triclinic Li8Ta2O9 [P-1], Dy substituting for Li, atomic position 2i: 0.29, 0.63, 0.05
functional: r2SCAN with HSE06 band edges
remark: further charges may be stable
zero-phonon line for hole capture in charge state +1: 4.73 eV
⟨ħω⟩ (h⁺ capture, initial q = +1): 79 meV
luminescence peak if a centre of charge +1 captures a hole radiatively: 3.64 eV

tetragonal CaPtAl3 [I4mm]
functional: PET-OMAD-S (machine-learned potential)
lowest optical-branch frequency at the BZ center (negative for an imaginary mode): 116.9 1/cm